Simulation summary

1. CuScZrSe4 (Imma): r2SCAN occupation n_3d per Cu atom 9.7, occupied Cu 3d band center relative to the Fermi level -1.80 eV, occupation n_3d per Sc atom 1.6, occupation n_4d per Zr atom 2.6, occupation n_4p per Se atom 4.7, occupied Se 4p band center relative to the Fermi level -3.15 eV
2. Ca$_{2}$NpSe$_{6}$Tl$_{3}$ (#12): r²SCAN+rVV10 density of states effective mass for electrons 6.9 m_0, CB effective density of states at 300 K 4.5e+20 cm^-3, energy separation to the next conduction band of the same spin 0.00 eV, hole effective mass m$_{p}$* 0.65 m_0, valence band DOS mass 0.73 m_0, hole effective density of states (Nv) at 300 K 1.6e+19 cm^-3
3. AlAsO$_{6}$Zn$_{2}$ (#63): r²SCAN+rVV10 atomic volume 10.4 A^3/atom
4. LiBaBS3 (P21/c), holes: r²SCAN+SOC thermoelectric power (TEP) at 900 K with doping of 1e+18 per cubic centimetre 688 μV K⁻¹, thermoelectric power (TEP) at 900 K with doping of 1e+19 per cubic centimetre 490 μV K⁻¹, thermoelectric power (TEP) at 900 K with doping of 1e+20 per cubic centimetre 293 μV K⁻¹, thermoelectric power (TEP) at 900 K with doping of 1e+21 per cubic centimetre 110 μV K⁻¹